Computed values

PBE run on double perovskite strontium gallium tantalate (Fm-3m, No. 225) finished: unit cell volume (Z = 4) = 506.4 Å³, volume per atom = 12.66 Å³
LAK run on CaMgF4 (I4_1md, No. 109) finished: volume of the unit cell (Z = 4) = 318.5 Å³
r2SCAN+rVV10 run on ScAlNb2N4 (P-3m1, No. 164) finished: conventional cell volume = 80.64 Å³, number of atoms in the cell = 8
r2SCAN+rVV10 run on C8H7KS2 (P2_1/c, No. 14) finished: volume of the conventional unit cell = 899.3 Å³, number of formula units Z = 4, volume per atom = 12.49 Å³
MACE-MPA-0 (machine-learned potential) run on hexagonal YPdAl finished: unit cell volume = 184.3 Å³, number of formula units Z = 3
PBEsol run on selenium trioxide (P6_322, No. 182) finished: unit-cell volume (Z = 2) = 74.74 Å³
CAM-B3LYP run on KLuTe2 (R-3m, No. 166) finished: cell volume V (hexagonal axes) = 419.2 Å³, number of formula units Z = 3
r²SCAN run on Hf2N2S (Immm, No. 71) finished: cell volume = 164.4 Å³, number of formula units Z = 2